{"compound": "NaAuCl2", "space_group": "P3m1", "method": "MACE-MPA-0 (machine-learned potential)", "volume of the unit cell (Z = 1) [Å³]": 115.4}
{"compound": "ScLiS2", "space_group": "P3m1", "method": "r2SCAN", "volume of the unit cell [Å³]": 78.21, "number of atoms in the cell": 4}
{"compound": "HfTe2Cl2", "space_group": "C2/m", "method": "r2SCAN+D3(BJ)", "volume of the unit cell [Å³]": 548.7, "number of formula units Z": 4}
{"compound": "MgZnBi4Se8", "space_group": "R3m", "method": "PBEsol", "volume of the unit cell (hexagonal axes) [Å³]": 1201, "number of atoms in the cell": 42, "volume per atom [Å³]": 28.60}